Ag2CuPS4 (I-4) by r2SCAN + SOC -> intrinsic Seebeck coefficient along the a axis at 900 K -574 μV/K, thermoelectric power of the undoped crystal parallel to the c axis at 900 K -626 μV/K
Mg2HgSe3 (Cc) by r2SCAN + SOC -> thermopower S (undoped, T = 900 K) -713 μV/K